First-principles data

Calculations on Rb6SiH3I5 (P3m1) with r²SCAN+rVV10 yield a total magnetic moment per atom of 0.00 μB/atom. With r²SCAN+rVV10, we obtain for the strontium holmium rhodium oxide Sr3HoRhO6 (R-3c) (remark: 4f moments left out) a total magnetic moment per atom of 0.00 μB/atom. Calculations on inverse spinel nickel ferrite (Imma) with r²SCAN0 yield a total magnetic moment per atom of 0.29 μB/atom. When NiFe2O4 (inverse spinel, Fd-3m) is measured, the saturation moment per atom is 0.343 μB (0 K). With r²SCAN, we obtain for the scandium titanium nitride ScTi2N3 (P-3m1) a total magnetic moment per atom of 0.00 μB/atom. With r²SCAN, we obtain for a (110) slab of MgIrCoAl intermetallic (F-43m) (t_film = 4.2 Å) a total magnetic moment per atom of 0.51 μB/atom. Calculations on Mn14FeSn intermetallic (Amm2) with r²SCAN yield a total magnetic moment per atom of 3.45 μB/atom. Calculations on MnFe4 intermetallic (C2/m) with optB88-vdW yield a total magnetic moment per atom of 1.84 μB/atom. Calculations on I3 S1 U1 (Imma) with r²SCAN+rVV10 yield a total magnetic moment per atom of 0.20 μB/atom. With r²SCAN, we obtain for CoRu3 intermetallic (Pmmn) a total magnetic moment per atom of 0.00 μB/atom. Calculations on the chromium molybdenum nitride CrMoN2 (P4/mmm) (pressurized to 3 GPa) with DFT-LDA yield a total magnetic moment per atom of 0.44 μB/atom. Calculations on Ge2 Pd6 Te1 (Pnma) with r²SCAN+rVV10 yield a total magnetic moment per atom of 0.00 μB/atom. With r²SCAN, we obtain for the lanthanum cobalt silicide LaCo9Si4 (I4/mcm) a total magnetic moment per atom of 0.72 μB/atom.